DFT results

## Cs2Ag2ZrTe4 in C222
r²SCAN+rVV10 results
frequency-pressure slope of the highest phonon mode: 4.1 cm-1/GPa
γ_i of the highest-frequency mode: 0.40
minimum mode Grüneisen parameter for frequencies at or above 50 cm-1: 0.26
bulk modulus of elasticity: 23 GPa

## rhombohedral Ag3YSe3 in No. 148, negative charge carriers (e⁻)
HSE06 + spin-orbit coupling results
thermoelectric power (TEP) at 900 K with doping of 1e+18 per cubic centimetre: -421 μV K⁻¹
thermoelectric power (TEP) at 900 K with doping of 1e+19 per cubic centimetre: -231 μV K⁻¹
thermoelectric power (TEP) at 900 K with doping of 1e+20 per cubic centimetre: -87 μV K⁻¹